Computed values

We ran r²SCAN+rVV10 shifted to the HSE06 gap on RbPrSiTe4 (P2_1/m) (remark: 4f levels left out) and found that its theoretical E_onset − Eg is 0.56 eV, its direct absorption onset at α = 10 μm⁻¹ is 2.68 eV, its direct absorption coefficient at 589 nm is 0.93 per μm and its photovoltaic efficiency limit of a 0.5 μm film from direct optical transitions is 16.3 %.
We ran r²SCAN+rVV10 shifted to the HSE06 gap on YCuSnTe3 (Pnma) and found that its theoretical E_onset − Eg is 0.57 eV, its direct absorption onset at α = 10 μm⁻¹ is 2.02 eV, its direct absorption coefficient at 589 nm is 12 per μm and its photovoltaic efficiency limit of a 0.5 μm film from direct optical transitions is 17.3 %.
When Sr2MnHfS5 (Cmc2_1) is calculated with r²SCAN shifted to the HSE06 gap, the theoretical E_onset − Eg is 0.44 eV, the direct absorption onset at α = 10 μm⁻¹ is 3.15 eV, the direct absorption coefficient at 589 nm is 0.42 per μm and the photovoltaic efficiency limit of a 0.5 μm film from direct optical transitions is 12.5 %.
We ran r²SCAN+U+rVV10 shifted to the HSE06 gap on MnH2I5 (P1) and found that its theoretical E_onset − Eg is 0.21 eV, its direct absorption onset at α = 10 μm⁻¹ is 1.07 eV and its photovoltaic efficiency limit of a 0.5 μm film from direct optical transitions is 20.6 %.
We ran r²SCAN+rVV10 shifted to the HSE06 gap on TlInI2 (Amm2) and found that its theoretical E_onset − Eg is 0.05 eV, its direct absorption onset at α = 10 μm⁻¹ is 2.61 eV, its direct absorption coefficient at 589 nm is 1.7 per μm and its photovoltaic efficiency limit of a 0.5 μm film from direct optical transitions is 21.3 %.
We ran r²SCAN shifted to the HSE06 gap on La2CrN4 (Pnma) and found that its theoretical E_onset − Eg is 0.16 eV, its direct absorption onset at α = 10 μm⁻¹ is 2.98 eV, its direct absorption coefficient at 589 nm is 0.00 per μm and its photovoltaic efficiency limit of a 0.5 μm film from direct optical transitions is 10.3 %.
When RbAuBr6 (P-1) is calculated with r²SCAN+rVV10 shifted to the HSE06 gap, the theoretical E_onset − Eg is 0.31 eV, the direct absorption onset at α = 10 μm⁻¹ is 2.74 eV, the direct absorption coefficient at 589 nm is 0.00 per μm and the photovoltaic efficiency limit of a 0.5 μm film from direct optical transitions is 13.1 %.
When Ba3Sc2Bi4 (C2/m) is calculated with r²SCAN+rVV10 shifted to the HSE06 gap, the theoretical E_onset − Eg is 0.17 eV, the direct absorption onset at α = 10 μm⁻¹ is 1.35 eV, the direct absorption coefficient at 589 nm is 30 per μm and the photovoltaic efficiency limit of a 0.5 μm film from direct optical transitions is 21.4 %.
We ran r²SCAN+rVV10 shifted to the HSE06 gap on SrEuGeSe4 (Ama2) and found that its theoretical E_onset − Eg is 0.02 eV, its direct absorption onset at α = 10 μm⁻¹ is 2.50 eV, its direct absorption coefficient at 589 nm is 4.2 per μm and its photovoltaic efficiency limit of a 0.5 μm film from direct optical transitions is 22.5 %.
When Ba2MgBiAs (Cmc2_1) is calculated with r²SCAN shifted to the HSE06 gap+SOC, the theoretical E_onset − Eg is 0.16 eV, the direct absorption onset at α = 10 μm⁻¹ is 1.81 eV, the direct absorption coefficient at 589 nm is 20 per μm and the photovoltaic efficiency limit of a 0.5 μm film from direct optical transitions is 16.2 %.
We ran r²SCAN shifted to the HSE06 gap on Eu3Ir2H12 (P-3m1) and found that its theoretical E_onset − Eg is 0.01 eV, its direct absorption onset at α = 10 μm⁻¹ is 1.96 eV, its direct absorption coefficient at 589 nm is 24 per μm and its photovoltaic efficiency limit of a 0.5 μm film from direct optical transitions is 24.8 %.
We ran r²SCAN+rVV10 shifted to the HSE06 gap on Gd2SnAt2 (P-3m1) and found that its theoretical E_onset − Eg is 0.42 eV, its direct absorption onset at α = 10 μm⁻¹ is 0.77 eV, its direct absorption coefficient at 589 nm is 21 per μm and its photovoltaic efficiency limit of a 0.5 μm film from direct optical transitions is 2.9 %.
When K2MnZr3S8 (R3m) is calculated with r²SCAN+rVV10 shifted to the HSE06 gap, the theoretical E_onset − Eg is 0.26 eV, the direct absorption onset at α = 10 μm⁻¹ is 2.51 eV, the direct absorption coefficient at 589 nm is 1.5 per μm and the photovoltaic efficiency limit of a 0.5 μm film from direct optical transitions is 20.8 %.
When Fe4OF7 (P2_1) is calculated with r²SCAN+U shifted to the HSE06 gap, the theoretical E_onset − Eg is 0.44 eV, the direct absorption onset at α = 10 μm⁻¹ is 3.01 eV, the direct absorption coefficient at 589 nm is 0.34 per μm and the photovoltaic efficiency limit of a 0.5 μm film from direct optical transitions is 7.3 %.
When ZnO (R3m) is calculated with r²SCAN shifted to the HSE06 gap, the theoretical E_onset − Eg is 0.01 eV, the direct absorption onset at α = 10 μm⁻¹ is 3.14 eV, the direct absorption coefficient at 589 nm is 0.00 per μm and the photovoltaic efficiency limit of a 0.5 μm film from direct optical transitions is 12.4 %.
We ran r²SCAN+rVV10 shifted to the HSE06 gap on Cd2SeS (I-42d) and found that its theoretical E_onset − Eg is 0.04 eV, its direct absorption onset at α = 10 μm⁻¹ is 3.09 eV, its direct absorption coefficient at 589 nm is 4.3 per μm and its photovoltaic efficiency limit of a 0.5 μm film from direct optical transitions is 25.7 %.